Computed values

crystal; space group; system; theory; result
Ga₂SnGeS₆; #43; -; r2SCAN+rVV10 shifted to the HSE06 gap; "long-wavelength limit of the optical refractive index n_∞ 2.49; high-frequency relative permittivity 6.20; 589 nm refractive index 2.66; long-wavelength birefringence 0.085; Δn(589 nm) 0.114; absorption threshold for vertical transitions at α = 1 μm⁻¹ 2.80 eV"
sanbornite (barium disilicate); -; P incorporated on the Si sublattice; DD-RSH-CAM; "(1+/1−) level relative to the valence band maximum 7.21 eV; (1+/1−) level's depth below the conduction band minimum 1.94 eV"